Calculated properties

With r2SCAN, we obtain for tetragonal Zr3Cu4Si6 (I4/mmm, #139) a ρλ figure of merit along the worst transport axis of 52.1 ×10⁻¹⁶ Ω m².
With Meep, on r2SCAN+rVV10 with the gap of HSE06, we obtain for cubic Mg3CdSe4 (P-43m, #215) a flat-lens zone efficiency η under 532 nm illumination of 45.7 %.
Calculations on orthorhombic BaSrYSbO6 (P222, #16) with r2SCAN yield an E above hull of 15 meV/atom, an atomization energy per atom of 5.69 eV atom⁻¹, a ρ_calc of 6.06 g/cm3 and a ΔEf with SOC of -2.929 eV atom⁻¹.
With r2SCAN, we obtain for glassy Si0.84Sc0.16OxNy (N/(N+O) = 0.35) (remark: a learned potential made the glass) a form. energy of -2.278 eV atom⁻¹.
Calculations on a film of WN (0001) on KAlF4 (001), lattice match 2 with r2SCAN+rVV10 yield a minimum atom–atom distance between film and substrate of 2.92 Å and an interface dipole barrier of 0.600 eV.
Calculations on triclinic Ag3SbF12 (P-1, #2) with PBEsol+U yield a vibrational frequency with the highest IR intensity of 472 cm^-1, a highest infrared intensity among the vibrational modes of 997 km/mol, a combined IR intensity of all vibrational modes of 3705 km/mol and a frequency of the highest polar LO mode of 663 cm^-1.
Calculations on Cu2MgMn4(PO4)6 (P1) with r2SCAN+U yield a stiffness coefficient c44 of 53.6 GPa, a stiffness coefficient c55 of 40.3 GPa, a stiffness coefficient c66 of 52.3 GPa, a stiffness coefficient c14 of 11.2 GPa, a stiffness coefficient c15 of 4.1 GPa and a stiffness coefficient c16 of 12.2 GPa.
With r2SCAN, we obtain for hexagonal Hf4SnC2Sb (P-6m2, #187) a hyperbolic bandwidth of 0.00 eV and an interband ε2 averaged over 800–2500 nm of 31.
Calculations on monoclinic Li4PtHfO6 (C2, #5) with r2SCAN yield a hole eff. mass (7° from c) of 2.5 m0, a hole effective mass mh* at 7° from the (100) normal of 3.4 m0 and a hole mass along the b-axis of 4.8 m0.
With HSE06, we obtain for the H-vacancy pair (H_i–Vac_Si) in zircon-type HfSiO4 (remark: the host may rearrange around v_Si–H_i(0); v_Si can rearrange into a lower defect) an Eb (energy released on pairing) for (Vac_Si-H_i)[0] formed from Vac_Si[-] + H_i[+] of 2.76 eV.
Calculations on tetragonal CuMg2GaSe4 (I-42m, #121) with r2SCAN yield a temperature coefficient of the band gap at 300 K of -0.50 meV/K, an energy gap shift due to zero-point motion of -100 meV, a ΔEg at 300 K relative to the static-lattice gap of -199 meV, an Eg(300 K) − Eg(0 K) of -99 meV and an orientationally averaged clamped-ion permittivity of 6.10.
With r2SCAN+rVV10, we obtain for kagome metal KV3Sb5 a logarithmic volume derivative of the magnetic moment of 1.03 and a bulk modulus −V(∂P/∂V) of 28.4 GPa.